Computed values

r2SCAN+U+rVV10 predicts that K2Co(CO3)2·4H2O (P2_1/c, monoclinic) has a net spin moment of 0.1 μB/atom. DFT-PBEsol predicts that SnAgRhMn (F-43m, cubic) has a net spin moment of 1.0 μB/atom. r2SCAN-L predicts that Cu3CoCd4 (P4/mmm, tetragonal) has a net spin moment of 0.2 μB/atom. DFT (r2SCAN) gives CaBeO2 (P3121) a net spin moment of 0.0 μB/atom. DFT (r2SCAN) predicts that GaAsSe (Pnma) has a net spin moment of 0.0 μB/atom. DFT (r2SCAN) gives Mn2DySi2 (I4/mmm, tetragonal) (remark: 4f moments left out) a net spin moment of 0.0 μB/atom. Experimentally, it has a saturation moment per atom of 1.31 μB (ThCr2Si2 type, powder, 4.2 K, at 20 kOe, Faraday method). DFT (r2SCAN) predicts that AgFeY4 (C2/c, monoclinic) has a net spin moment of 0.0 μB/atom. DFT (r2SCAN) gives Y8Ag2Zn (C2/m) a net spin moment of 0.1 μB/atom. r2SCAN+U predicts that NiWO9P2 (Pnma, orthorhombic) has a net spin moment of 0.2 μB/atom. hybrid DFT (HSE06) gives Co2TiSe3 (P2_1/m, monoclinic) a net spin moment of 0.7 μB/atom. DFT (r2SCAN) gives AgY2Ge2 (C2/m, monoclinic) a net spin moment of 0.1 μB/atom. DFT (r2SCAN) predicts that double perovskite MnCoY2O6 has a net spin moment of 0.6 μB/atom. DFT (r2SCAN) gives AmCu2LaSrO6 (I4mm, tetragonal) a net spin moment of 0.0 μB/atom. DFT (r2SCAN) predicts that Fe4VMg (F-43m, cubic) has a net spin moment of 1.2 μB/atom. DFT (r2SCAN) predicts that PdNi6Cr2 (C2/m, monoclinic) has a net spin moment of 0.0 μB/atom. DFT (r2SCAN) predicts that CoV6Ge (Pm-3, cubic) has a net spin moment of 0.0 μB/atom.